Simulation summary

Formula, Symmetry, Case, Theory, Remark, Result
RuCoAl, Cmcm, -, r2SCAN+rVV10, -, E_f -0.24 eV per atom
HgGa4Sb4Te, R3m, -, HSE06 with spin–orbit coupling, -, a-axis electrical conductivity per relaxation time σ/τ of the undoped material at 300 K 0.00085 ×10¹⁸ per Ω m s; a-axis electrical conductivity per relaxation time σ/τ of the undoped material at 600 K 0.069 ×10¹⁸ per Ω m s; a-axis electrical conductivity per relaxation time σ/τ of the undoped material at 900 K 0.38 ×10¹⁸ per Ω m s
strontium hexaluminate (SrAl12O19), P6_3mc, calculated at 600 K, DFT-r2SCAN, -, frequency at which the normalised accumulated lattice thermal conductivity for 100 nm crystallites reaches 50% 156 cm^-1; frequency at which the normalised accumulated lattice thermal conductivity for 100 nm crystallites reaches 90% 445 cm^-1
Sn6S2Se3Te, P2/m, -, DFT-PBEsol, -, VRH shear modulus G 31.25 GPa; E_VRH 79.00 GPa; VRH Poisson's ratio 0.264; aggregate compressional wave velocity V_P 4.012 km/s; polycrystalline shear wave velocity 2.272 km/s; Debye characteristic temperature from elastic data 253.7 K
La4ZnAl, C2/m, -, DFT-r2SCAN, -, V_zz at the Zn nucleus -2.19 ×10²¹ V/m²; EFG asymmetry parameter η at the Zn site 0.75; size of the Zn NMR quadrupolar coupling C_Q 6.47 MHz; highest Zn NQR frequency 1.78 MHz; V_zz at the Al nucleus 0.73 ×10²¹ V/m²; EFG asymmetry parameter η at the Al site 0.14
TbPo, Fm-3m, -, r2SCAN+rVV10, -, N(E_F) with SOC 0.64 per eV per atom
AlSbO4, P-421m, (210) surface, r2SCAN+rVV10, may be polar, E_surf 1.92 J/m^2
VTaMoIr, F-43m, -, DFT (LDA), -, density of states N(E) averaged over approximately E_F ± 0.2 eV 0.984 states/eV per atom; Fermi velocity averaged over the Fermi surface 2.921 10⁵ m/s
ScHf9N12, C2/m, (132) surface, DFT-r2SCAN, -, vacuum work function 2.55 eV
SrMgAl4C4, P2/m, "wavelength: 405, thickness: 400, diameter: 20, bias: 0.8, gap: HSE06, bands: semilocal, shift: 0.15", "HSE06, with r2SCAN's spin-orbit correction and a shift set by hand", with an input set by hand, calculated photodiode band gap 1.86 eV
CsMn2PdBr8, P-1, -, DFT-HSE06, -, maximum absolute local magnetic moment on Mn (atomic-sphere integration) 4.36 μ_B; maximum absolute local magnetic moment on Pd (atomic-sphere integration) 0.50 μ_B; maximum absolute local magnetic moment on Br (atomic-sphere integration) 0.11 μ_B
Ba2GaSbS5, Pnma, "(011)-oriented surface, terminated by BaS over SbS2", r2SCAN+rVV10, -, mean in-plane tensile surface stress 0.2 N/m
GaAlP2, P-4m2, -, a search for surface states (r2SCAN), may differ on a face or cut of like energy, calculated total extent of surface states into the band gap 0.46 eV; calculated energy by which filled surface states extend into the bandgap 0.00 eV; calculated extent of unoccupied surface states into the band gap 0.46 eV
K2ZrWO6, Fm-3m, -, DFT-HSE06, -, "calculated direct gap E_g,dir 3.276 eV"
La10Se19, P4_2/n, "missing La atom, 8g (0.05, 0.15, 0.9), in the defect's most favourable growth limit", r2SCAN+rVV10 with HSE06 band edges, -, "formation energy (charge -3, Fermi level at VBM) 3.33 eV"
CsCu8, P-3m1, -, r2SCAN+rVV10, -, E_f 0.09 eV per atom